DFT results

HfTa2Nb5 (#123)
functional: linear response in r2SCAN
electron-phonon coupling strength: 1.66

La2Au3In5 (#36)
functional: linear response in r2SCAN
electron-phonon coupling strength: 0.59

MgAg3 (#139)
functional: linear response in r2SCAN
electron-phonon coupling strength: 0.20

PdZnAs (F-43m)
functional: linear response in PBEsol
electron-phonon coupling strength: 1.12

Y3Se4 (#65)
functional: linear response in r2SCAN
electron-phonon coupling strength: 0.25

LiMgB4 (#191), spin-orbit: if heavy
functional: linear response in r2SCAN
electron-phonon coupling strength: 0.73

LaCuSi2 (#63)
functional: linear response in r2SCAN
electron-phonon coupling strength: 0.39

Sc2Tc3Ni (#166), spin-orbit: if heavy
functional: linear response in r2SCAN
electron-phonon coupling strength: 0.55